Simulation summary

CsRbPtH4 [I-4m2, #119] was studied in DFT (r2SCAN), where its unit cell volume equals 318.0 Å³ and its number of formula units Z equals 2. hexagonal close-packed lanthanum was studied in PET-OMat-S (machine-learned potential), where its unit cell volume equals 75.29 Å³ and its number of atoms in the cell equals 2. Zr2AlN [P63/mmc, #194] was studied in DFT (r2SCAN), where its unit cell volume (8 atoms) equals 131.1 Å³. Within r2SCAN+rVV10, MoSi2O7 [Pnc2, #30] is found to have a unit cell volume of 277.6 Å³ and a number of formula units Z of 2. Tl2PtBr5Cl [I4mm, #107] was studied in DFT (r2SCAN), where its unit cell volume (Z = 2) equals 540.7 Å³. InAg [Pmma, #51] was studied in HSE03, where its unit cell volume (4 atoms) equals 83.15 Å³. Within hybrid DFT (HSE06), ZrPtO4 [I41md] is found to have a unit cell volume of 283.6 Å³ and a number of atoms in the cell of 24. GdPd2Al3 [P6/mmm] was studied in DFT (PBEsol), where its unit cell volume equals 104.1 Å³ and its number of formula units Z equals 1.